DFT results

orthorhombic TaNb₃Mo₄ [#25] was studied in PET-OMAD-S (machine-learned potential) (remark: without LO-TO splitting), where its highest zone-center phonon frequency equals 283 cm-1.
monoclinic C₆H₅N₃ [#11] was studied in r2SCAN+rVV10, where its distance to the next valence band equals 0.00 eV.
alpha-quartz-type FePO4 [P3121] was studied in r2SCAN+U, where its mean spins with what they induce (Fe) equals 5 μB.
rhombohedral Co₃Ga₄ [#166] was studied in r2SCAN, where its formation energy equals -0.16 eV/atom.
triclinic CaMn₂(P₂O₇)₂ [#1] was studied in r2SCAN+U and HSE06 (remark: signs depend on the cell's orientation), where its piezoelectric stress coefficient (e31) equals 0.21 C/m², its piezoelectric stress coefficient (e32) equals -0.20 C/m², its piezoelectric stress coefficient (e33) equals -0.15 C/m², its piezoelectric stress coefficient (e34) equals -0.16 C/m², its piezoelectric stress coefficient (e35) equals 0.09 C/m² and its piezoelectric stress coefficient (e36) equals 0.18 C/m².
orthorhombic Ni₂O(PO₄) [#62] was studied in r2SCAN (remark: the magnetic order is undecided), where its net magnetic moment equals 0.12 μB/atom.
Within r2SCAN, Pd6CuTe [C2/m] is found to have a plasma frequency of 3.71 eV, a rms Fermi velocity of 4.40 ×10⁵ m/s, a resistivity times mean free path of 16.9 ×10⁻¹⁶ Ω m², a lowest plasma frequency of 3.08 eV, a highest plasma frequency of 4.45 eV and a resistivity times mean free path along best axis of 12.4 ×10⁻¹⁶ Ω m².
Within r2SCAN+U+rVV10, monoclinic CuIBr [#14] is found to have a unscreened plasma energy of free electrons of 3.02 eV, a least unscreened plasma energy over polarisations of 0.56 eV, a lowest plasmon of 3.60 eV, a width of clear window above plasmon of 1.57 eV, a plasmonic quality −ε1/ε2 at 633 nm of 0.47 and a sunlight absorbed by an opaque piece of 65 %.
orthorhombic Hf₄N [#65] was studied in r2SCAN, where its density equals 13.05 g/cm³, its mean distance to the nearest neighbour equals 2.228 Å, its lattice constant a equals 7.478 Å, its lattice constant b equals 7.599 Å, its lattice constant c equals 3.261 Å and its mean distance from the Hf site to its first shell of neighbours equals 2.233 Å.
cubic Co₃MoN₄ [#215] (double counting: fixed, bands: r2scan, kelvin: 600) was studied in r2SCAN+DMFT at 600 K with no U on the anions and a fixed double counting, where its magnetic ions' share of the states at the poorer edge of the gap by DMFT, taken as 0 if there is no gap or a wide band sets it equals 0.00 %.
rhombohedral K₃Sc₃SnSe₈ [#166] was studied in r2SCAN+rVV10, where its energy above hull equals 10 meV/atom, its cohesive energy equals 4.29 eV/atom, its density equals 4.07 g/cm³ and its formation energy with spin-orbit coupling equals -1.590 eV/atom.
double perovskite strontium magnesium molybdate [#87] was studied in r2SCAN, where its electron mass (in the ab plane) equals 1.6 m_e and its electron mass (along c) equals 0.92 m_e.
Within EAM (force field), rhombohedral CoPdNi₂ [#160] ((0001)-plane biaxial strain: +1.2%) is found to have a volume of 12.3 Å³/atom.
amorphous Hf77Al23 oxide was studied in r2SCAN+rVV10 (remark: a learned potential made the glass; this method failed its lab check; its conductivities tend to be low), where its Allen-Feldman thermal conductivity (100 K) equals 0.387 W/(m K), its Allen-Feldman thermal conductivity (150 K) equals 0.548 W/(m K), its Allen-Feldman thermal conductivity (200 K) equals 0.677 W/(m K), its Allen-Feldman thermal conductivity (250 K) equals 0.774 W/(m K), its Allen-Feldman thermal conductivity (400 K) equals 0.936 W/(m K) and its Allen-Feldman thermal conductivity (500 K) equals 0.988 W/(m K).
pharmacolite (CaHAsO₄·2H₂O) was studied in r2SCAN+rVV10 and r2SCAN, where its elastic constant (C46) equals -2.1 GPa.
Within r2SCAN, the monoclinic Hf₆N₅ (001) surface [#12] (top layer half a plane of N, then 3 Hf) is found to have a surface energy of 2.44 J/m2.
tetragonal Re₅Ni [#123] (constrained to the Mn₅Ni lattice) was studied in r2SCAN, where its density of states within about 0.2 eV of the Fermi level equals 0.654 states/eV per atom.
hexagonal LiYbSe₂ [#194] was studied in r2SCAN, where its net magnetic moment equals 0.00 μB/atom.
monoclinic Rb₂AuCuS₂ [#12] was studied in HSE06, where its lowest optical phonon at the zone centre (negative if imaginary) equals 33.86 cm⁻¹.
orthorhombic CaIrPt [#74] was studied in r2SCAN, where its resistivity times mean free path along worst axis equals 19.1 ×10⁻¹⁶ Ω m² and its spin polarisation of current equals -1 %.
Within r2SCAN+U, monoclinic Mn₇CrO₁₆ [#10] is found to have an energy above hull of 93 meV/atom and a density of 4.35 g/cm³.
Within r2SCAN, orthorhombic Ca₃Ga₁₁ [#71] is found to have a reflectance (450 nm) of 67 %, a reflectance (550 nm) of 63 %, a reflectance (633 nm) of 63 % and a reflectance (650 nm) of 63 %.
orthorhombic NdFeSi₂ [#63] was studied in r2SCAN, where its shear modulus equals 70.7 GPa, its Young's modulus equals 173 GPa, its Poisson ratio equals 0.22, its density equals 6.00 g/cm³, its hydrostatic bulk modulus equals 104 GPa and its universal anisotropy index equals 0.17.
Within r2SCAN+rVV10, monoclinic CoSc₆Te₅ [#12] is found to have a states at the Fermi level of 0.20 per eV per atom.
Within r2SCAN, hexagonal perovskite Ba₅Nb₄O₁₅ is found to have a highest mode slope of 4.1 cm-1/GPa, a highest mode Gruneisen parameter of 0.59, a least Gruneisen parameter of modes from 50 cm-1 of 0.22 and a bulk modulus of 121 GPa.
hexagonal SrAs [#187] was studied in r2SCAN and r2SCAN+rVV10, where its electronic permittivity equals 8.16, its ionic permittivity equals 4.28, its refractive index equals 2.86, its birefringence equals 1.096, its reflectance below the gap equals 0.232 and its electronic polarisability equals 10.3 Å³ per formula unit.
rhombohedral KPO₂NH [#148] was studied in r2SCAN, where its strongest infrared line equals 3298 cm-1, its strongest infrared line's intensity equals 708 km/mol, its total infrared intensity equals 3201 km/mol and its highest polar longitudinal frequency equals 3326 cm-1.
B on N's site in alpha-Si3N4 [P31c] (site 2a at 0 0 0.29, in the growth that favours it most) was studied in r2SCAN with HSE06 band edges, where its formation energy with Fermi level in mid gap equals 2.41 eV.
Within r2SCAN, monoclinic lithium holmium tetraphosphate (LiHoP₄O₁₂) [#15] (remark: without LO-TO splitting) is found to have a highest zone-center phonon frequency of 1326 cm-1.
Within r2SCAN, Zr2Ni2AlBi [I-42d] is found to have a rms displacement at 298 K (Zr, c) of 0.065 Å, a rms displacement at 298 K (Zr, perpendicular to c) of 0.066 Å, a rms displacement at 298 K (Ni, c) of 0.070 Å, a rms displacement at 298 K (Ni, perpendicular to c) of 0.069 Å, a rms displacement at 298 K (Al, c) of 0.072 Å and a rms displacement at 298 K (Al, perpendicular to c) of 0.076 Å.
Within r2SCAN, orthorhombic Ba₂Cd₂Au₄ZnAg [#21] is found to have a lowest optical phonon at the zone centre (negative if imaginary) of 25.26 cm⁻¹.
orthorhombic TlTeF₅ [#62] was studied in G0W0 from r2SCAN, before the exciton, where its calculated band gap by G0W0, before the exciton equals 7.53 eV.